DFT results

Within r2SCAN + spin-orbit coupling, AgTlSe in #62 (remark: The undoped crystal's own electrons and holes change the coefficient by 10 μV/K or more up to 10¹⁸ per cm³ at 600 K and up to 10¹⁹ at 900 K, and the second set's often at heavier doping and lower temperature too. Those values, of which some even have their sign reversed, hang on the gap, and on giving electrons and holes the same relaxation time. r2SCAN usually makes a gap too narrow. HSE06 gives these bands a gap of 0.99 eV) is found to have a undoped Seebeck coefficient (600 K) of -308 μV/K and a undoped Seebeck coefficient (900 K) of -213 μV/K.
Within r2SCAN + spin-orbit coupling, AuAlTe in C2/m (remark: The undoped crystal's own electrons and holes change the coefficient by 10 μV/K or more up to 10²⁰ per cm³ at 300 K, up to 10²⁰ at 600 K and up to 10²⁰ at 900 K, and the second set's often at heavier doping and lower temperature too. Those values, of which some even have their sign reversed, hang on the overlap, and on giving electrons and holes the same relaxation time. r2SCAN can close a real gap. HSE06 gives these bands no gap) is found to have a undoped Seebeck coefficient (300 K) of -8 μV/K, a undoped Seebeck coefficient (600 K) of -13 μV/K and a undoped Seebeck coefficient (900 K) of -13 μV/K.
Within HSE06 + spin-orbit coupling, La3TiAs5 in P63/mcm is found to have a undoped Seebeck coefficient (a, 300 K) of 21 μV/K, a undoped Seebeck coefficient (a, 600 K) of 41 μV/K, a undoped Seebeck coefficient (a, 900 K) of 52 μV/K, a undoped Seebeck coefficient (c, 300 K) of 7 μV/K, a undoped Seebeck coefficient (c, 600 K) of 13 μV/K and a undoped Seebeck coefficient (c, 900 K) of 18 μV/K.
Bi2MgBa2 in #36 was studied in r2SCAN + spin-orbit coupling (remark: The undoped crystal's own electrons and holes change the coefficient by 10 μV/K or more up to 10¹⁸ per cm³ at 600 K and up to 10¹⁹ at 900 K, and the second set's often at heavier doping and lower temperature too. Those values hang on the gap, and on giving electrons and holes the same relaxation time. r2SCAN usually makes a gap too narrow. HSE06 gives these bands a gap of 0.47 eV), where its undoped Seebeck coefficient (c, 300 K) equals -498 μV/K, its undoped Seebeck coefficient (c, 600 K) equals -208 μV/K and its undoped Seebeck coefficient (c, 900 K) equals -120 μV/K.
Within r2SCAN + spin-orbit coupling, In2CaP2 in #166 (remark: The undoped crystal's own electrons and holes change the coefficient by 10 μV/K or more up to 10¹⁸ per cm³ at 900 K, and the second set's often at heavier doping and lower temperature too. Those values hang on the gap, and on giving electrons and holes the same relaxation time. r2SCAN usually makes a gap too narrow. HSE06 gives these bands a gap of 1.12 eV) is found to have a undoped Seebeck coefficient (a, 600 K) of -337 μV/K, a undoped Seebeck coefficient (a, 900 K) of -257 μV/K, a undoped Seebeck coefficient (c, 600 K) of 301 μV/K and a undoped Seebeck coefficient (c, 900 K) of 251 μV/K.
Ga2Th in #191 was studied in r2SCAN + spin-orbit coupling (remark: The undoped crystal's own electrons and holes change the coefficient by 10 μV/K or more up to 10²¹ per cm³ at 300 K, up to 10²¹ at 600 K and up to 10²¹ at 900 K, and the second set's often at heavier doping and lower temperature too. Those values, of which some even have their sign reversed, hang on the overlap, and on giving electrons and holes the same relaxation time. r2SCAN can close a real gap), where its undoped Seebeck coefficient (300 K) equals -37 μV/K, its undoped Seebeck coefficient (600 K) equals -55 μV/K and its undoped Seebeck coefficient (900 K) equals -57 μV/K.
Bi2O2Te in I4/mmm was studied in HSE06 + spin-orbit coupling, where its undoped Seebeck coefficient (a, 300 K) equals 36 μV/K, its undoped Seebeck coefficient (a, 600 K) equals 17 μV/K, its undoped Seebeck coefficient (a, 900 K) equals 4 μV/K, its undoped Seebeck coefficient (c, 300 K) equals -207 μV/K, its undoped Seebeck coefficient (c, 600 K) equals -186 μV/K and its undoped Seebeck coefficient (c, 900 K) equals -179 μV/K.
Within HSE06 + spin-orbit coupling, Ba4KSb3O in #140 is found to have a undoped Seebeck coefficient (a, 900 K) of -695 μV/K and a undoped Seebeck coefficient (c, 900 K) of -501 μV/K.